1. zinc-blende SiGe [F-43m]: MS2 volume of the conventional unit cell 171.2 Å³, number of formula units Z 4